Simulation summary

Mo₂Mn₄Fe₁₁C₅ (C2/m) by GGA-PBE -> cell volume (Z = 2) 444.0 Å³, volume per atom 10.09 Å³
Ga₃P₂As (Cm) by PBEsol+D3 -> cell volume 505.3 Å³, number of formula units Z 4
CdZn₂O₃ (P3m1) by r²SCAN -> cell volume (Z = 1) 78.85 Å³
Se2S (C2) by r²SCAN+D3(BJ) (remark: doubtful: it relaxed to a cell whose proportions differ from the given one's by over 8%) -> cell volume 158.0 Å³, number of formula units Z 2, volume per atom 26.33 Å³
Ta₅Pd₄Si₄ (I4/m) by GGA-PBE -> cell volume 404.3 Å³, number of formula units Z 2
ReAlSi (P4/nmm) by vdW-DF-cx -> cell volume 81.42 Å³, number of atoms in the cell 6
wurtzite-stannite copper cadmium germanium sulfide (Pmn2₁) by r²SCAN+rVV10 -> cell volume 312.5 Å³, number of atoms in the cell 16
Sc₃InN₂ (P6₃/mmc) by r²SCAN+rVV10 -> cell volume 180.2 Å³, number of formula units Z 2
Ga₂AlAs₃ (Imm2) by PET-OMAD-S (machine-learned potential) -> cell volume 273.6 Å³, number of atoms in the cell 12, volume per atom 22.80 Å³
NaSi₅ (P4̄2₁m) by GGA-PBEsol -> cell volume 214.0 Å³, number of atoms in the cell 12
Ag₃MnV₂O₈ (P1̄) by r²SCAN+U -> cell volume 181.0 Å³, number of atoms in the cell 14
K₂PtAs₂ (Pnma) by r²SCAN -> cell volume 636.8 Å³, number of atoms in the cell 20
Hf₂PbSiO₈ (Cmm2) by r²SCAN -> cell volume (24 atoms) 276.6 Å³
Cs₃YF₆ (I4/mmm) by r²SCAN0 -> cell volume 503.6 Å³, number of atoms in the cell 20
Ga₇PAs₄Sb₂ (R3m) by r²SCAN -> cell volume (hexagonal axes, 42 atoms) 1011 Å³
V₆WFe (Amm2) by r²SCAN -> cell volume 209.3 Å³, number of formula units Z 2, volume per atom 13.08 Å³
Ba₃HfZr₂P₆ (C2/m) by PET-OMat-S (machine-learned potential) -> cell volume (Z = 2) 599.5 Å³
Ba₂GeO₂S₂ (P2₁/m) by GGA-PBEsol -> cell volume (Z = 2) 303.3 Å³
YMgAlSiO₆ (Ibca) by r²SCAN -> cell volume 1680 Å³, number of atoms in the cell 160
LiTi₂Cl₆ (P1̄) by r²SCAN+U+rVV10 -> cell volume (Z = 1) 196.5 Å³
Sr₂CoMoO₆ (C2/m) by r²SCAN+U -> cell volume 247.8 Å³, number of formula units Z 2, volume per atom 12.39 Å³
HgP2 (P43212) by PET-OMat-S (machine-learned potential) -> cell volume (24 atoms) 572.2 Å³, volume per atom 23.84 Å³
GeSiO₄ (C222₁) by GGA-PBEsol -> cell volume 349.2 Å³, number of formula units Z 4
LaYTi₂O₆ (P4/mmm) by GGA-PBEsol -> cell volume 116.2 Å³, number of formula units Z 1
TaIrPtNi (I4̄m2) by optB86b-vdW -> cell volume 115.4 Å³, number of atoms in the cell 8, volume per atom 14.43 Å³
BaCu₂S₂ (Pnma) by r²SCAN -> cell volume (Z = 4) 385.2 Å³
RbAuF₆ (R3̄) by GGA-PBEsol -> cell volume (hexagonal axes, Z = 3) 395.6 Å³
Ca₄ReN₄ (P1̄) by r²SCAN -> cell volume 275.4 Å³, number of atoms in the cell 18
HfPtSi (F4̄3m) by vdW-DF-cx -> cell volume 224.0 Å³, number of formula units Z 4
Ti₄IrAu (P4/mmm) by MS0 -> cell volume (6 atoms) 96.46 Å³
CSbO₃ (R3̄m) by r²SCAN+rVV10 -> cell volume (hexagonal axes, 30 atoms) 380.9 Å³, volume per atom 12.70 Å³
scheelite lutetium orthovanadate by r²SCAN+rVV10 -> cell volume (24 atoms) 268.7 Å³